Computed values

- Mn-Co-Ir-Sn compound MnCoIrSn in Pmmm, #47: WC (remark: another spin order may be lower) total spin moment 4.50 μB per formula unit
- Ca-Ni-In compound Ca4Ni3In16 in Pmm2, #25: r2SCAN meta-GGA total spin moment 0.00 μB per formula unit